crystal, symmetry, method, remark, result
CaFeGe2O6, C2/c, DFT (PBEsol), other calculations of this phase find no net moment, net magnetic moment 4.01 μB per formula unit
Lu2FeRuC2, Pmmm, DFT (r2SCAN), -, total spin moment 0.00 μB/formula unit
LuB2C2, Pbam, DFT (r2SCAN), -, total spin moment 0.00 μB/formula unit
ZnCd₃Te₄, I4̄2m, r²SCAN+rVV10, -, net moment per formula unit 0.00 μB
γ-Zn₁₁Ni₂, -, DFT (PBEsol), -, magnetic moment 0.00 μB per formula unit
C₆H₅N₃, P2₁/c, DFT (r2SCAN), -, magnetic moment 0.00 μB per formula unit
MoCl3, Pmmn, r²SCAN+rVV10, -, magnetic moment 2.0 μB/formula unit
PtNiCo₅Fe₇, Amm2, DFT (PBE), another spin order may be lower, total spin moment per formula unit 29.52 μB
PtSnVSe₆, Cm, optB86b-vdW, another spin order may be lower, total magnetic moment 1.29 μB/formula unit
InCoSc₂, Fm3̄m, DFT (r2SCAN), -, total magnetic moment per formula unit 0.00 μB
Ru3Rh4B3, P63mc, DFT (r2SCAN), -, total magnetic moment 0.00 μB/formula unit
TaNSe, Pmmn, r²SCAN+rVV10, -, total spin moment per formula unit 0.00 μB
monoclinic AlGaO₃, C2/m, DFT (r2SCAN), -, magnetic moment 0.00 μB per formula unit
Zn2Si2AsP3, C2, hybrid DFT (HSE06), -, total magnetic moment 0.00 μB per formula unit
TiCrNaS₄, Cm, hybrid DFT (HSE06), other calculations of this phase find no net moment, magnetic moment 3.00 μB per formula unit
Li2AuF5, C2/c, DFT (r2SCAN), -, total magnetic moment 0.00 μB/formula unit
CoPtFeMn, P4mm, DFT (PBEsol), another spin order may be lower, net magnetic moment 8.50 μB per formula unit
ThLa₂Si₂, P4/mbm, r²SCAN+rVV10, -, magnetic moment 1.43 μB/formula unit
Ni₃MgC, Pm3̄m, r²SCAN+D4, -, magnetic moment 0.53 μB per formula unit
mackinawite (FeS), P4/nmm, BEEF-vdW, -, net moment per formula unit 0.00 μB
Rb₂Te₂, Pbam, r²SCAN+rVV10, -, net moment per formula unit 0.00 μB
RhLiRb₂Br₆, Fm3̄m, r²SCAN+rVV10, -, magnetic moment per formula unit 0.00 μB
AgO, Pm3̄n, DFT (PBE), -, magnetic moment 0.00 μB per formula unit
Rb₃VO₈C, Cm, r²SCAN+rVV10, -, magnetic moment 0.00 μB/formula unit